Compound, Space group, Functional, Result
CeIrSi, P2₁3, PBE, unit cell volume (Z = 4) 252.6 Å³
CaCd₄Se₄Te, Cm, PBEsol, unit cell volume 479.4 Å³; number of atoms in the cell 20
MoTeS, R3m, r2SCAN+rVV10, "unit-cell volume (hexagonal axes, Z = 3) 191.5 Å³"
LuTl₃, Pm3̄m, WC, volume of the conventional unit cell (Z = 1) 99.88 Å³
SrRu2BP, I4mm, r2SCAN, cell volume (Z = 2) 173.7 Å³; volume per atom 17.37 Å³
Co₃Pd₂, P3̄m1, PBEsol, conventional cell volume 122.2 Å³; number of atoms in the cell 10
CaZrN2, P4/nmm, MACE-MPA-0 (machine-learned potential), unit-cell volume (Z = 2) 129.4 Å³
CaPbTi₂O₆, P4mm, r2SCAN, volume of the conventional unit cell (10 atoms) 123.2 Å³